{"compound": "Zr2FeAg", "space_group": "P4/mmm", "method": "r2SCAN with spin–orbit coupling", "orbital moments (spins along c, Fe) [μB]": 0.038}
{"compound": "MgFeRu2C", "space_group": "P4/mmm", "method": "r2SCAN with spin–orbit coupling", "orbital moments (spins along a, Fe) [μB]": 0.046}
{"compound": "NbV3Se2S6", "space_group": "Pmm2", "method": "r2SCAN with spin–orbit coupling", "orbital moments (spins along c, Nb) [μB]": -0.004, "orbital moments (spins along a, Nb) [μB]": -0.004, "orbital moments (spins along a, Se) [μB]": 0.003}
{"compound": "CrNb3Se6", "space_group": "P6_322", "method": "r2SCAN with spin–orbit coupling", "orbital moments (spins along c, Cr) [μB]": -0.004}
{"compound": "Ti2MnCoRh2Ga2", "space_group": "P-4m2", "method": "r2SCAN with spin–orbit coupling", "orbital moments (spins along c, Ti) [μB]": 0.000, "orbital moments (spins along c, Co) [μB]": 0.042, "orbital moments (spins along a, Ti) [μB]": -0.003, "orbital moments (spins along a, Co) [μB]": 0.044}
{"compound": "Zr6CoCu", "space_group": "I4/mmm", "method": "r2SCAN with spin–orbit coupling", "orbital moments (spins along c, Co) [μB]": 0.056, "orbital moments (spins along a, Co) [μB]": 0.057}
{"compound": "CoNi6Zn", "space_group": "P4/mmm", "method": "r2SCAN with spin–orbit coupling", "orbital moments (spins along c, Co) [μB]": 0.071, "orbital moments (spins along a, Co) [μB]": 0.074}
{"compound": "MnPd14Cu", "space_group": "P4/mmm", "method": "r2SCAN with spin–orbit coupling", "orbital moments (spins along c, Cu) [μB]": 0.002, "orbital moments (spins along a, Cu) [μB]": 0.005}
{"compound": "Fe4RhPt", "space_group": "F-43m", "method": "r2SCAN with spin–orbit coupling", "orbital moments (spins along a, Fe) [μB]": 0.057, "orbital moments (spins along a, Rh) [μB]": 0.029, "orbital moments (spins along a, Pt) [μB]": 0.089}
{"compound": "G-phase Hf6Co7Al16", "method": "r2SCAN with spin–orbit coupling", "orbital moments (spins along a, Hf) [μB]": -0.023}
{"compound": "Pd2VAl", "space_group": "P4/mmm", "method": "r2SCAN with spin–orbit coupling", "orbital moments (spins along c, V) [μB]": -0.023, "orbital moments (spins along a, V) [μB]": -0.014}
{"compound": "Y2CoSe", "space_group": "Cmcm", "method": "r2SCAN with spin–orbit coupling", "orbital moments (spins along [1 0 0], Co) [μB]": 0.060, "orbital moments (spins along c, Co) [μB]": 0.058}